First-principles data

crystal; space group; functional; energy above the hull (EAH) [meV atom⁻¹]; cohesive energy of the solid [eV per atom]; calculated density [g/cm3]
C13H16O2; P2_1; r²SCAN+rVV10; 154; 4.80; 1.34
Na3Si3N5; P-1; r²SCAN; 55; 4.70; 2.84